DFT results

| crystal | space group | case | functional | remark | result |
|---|---|---|---|---|---|
| TaW4Ge2Si8 | I4/mmm | - | r2SCAN | metallic, and in good metals electrons carry most of the heat | K/μ 1.18; longitudinal wave speed cL 6.72 km s⁻¹; S-wave velocity VS 4.24 km s⁻¹; mean sound velocity vm 4.67 km s⁻¹; Debye temp. 578 K; minimum lattice thermal conductivity 1.5 W m-1 K-1 |
| CNZr4 | I4_1md, no. 109 | - | r2SCAN | - | interband part of Im ε(ω) at a photon energy of 0.5 eV 35; interband part of Im ε(ω) at a photon energy of 0.75 eV 26; interband part of Im ε(ω) at a photon energy of 1 eV 20; interband part of Im ε(ω) at a photon energy of 1.25 eV 17; interband part of Im ε(ω) at a photon energy of 1.5 eV 17; interband part of Im ε(ω) at a photon energy of 2 eV 13 |
| Nb2MoO8 | Cmm2 | at 5 GPa | GLLB-SC | doubtful: the result may have an error that comes from the set-up or the analysis | CBM effective mass 2.52 mₑ |
| BaPtPb3 | I4mm | - | r2SCAN | - | bandwidth of hyperbolic dispersion 0.00 eV; average interband ε₂ between 800 and 2500 nm 26 |
| P-3m1 Ta2C(10-10) on Pbcn BiVO4(010) | - | - | r2SCAN+rVV10 | - | shortest interfacial contact distance 1.95 angstrom; dipole-induced potential shift at the interface -1.12 eV |
| C4H6Cl2N2OV | P-1, no. 2 | - | r2SCAN+rVV10 | - | CBM effective mass 21.00 mₑ |
| K3LuSi3O9 | Pmn21 | - | r2SCAN | - | electron effective mass mn* (density of states) 0.61 mₑ; Nc at 300 K 1.2e+19 cm⁻³; energy offset of the second conduction band from the first 0.44 eV; valence-band hole effective mass 13 mₑ; effective hole mass for density of states calculations 10 mₑ; valence band effective density of states Nv at 300 K 8.1e+20 cm⁻³ |
| CsOH·2H2O | Pca2_1, no. 29 | Pr atom occupying a Cs lattice site, at (0.08, 0.06, 0) on Wyckoff site 4a, growth optimized to form this defect | r2SCAN with HSE06 band edges | further charges may be stable | defect formation energy at mid-gap 2.35 eV |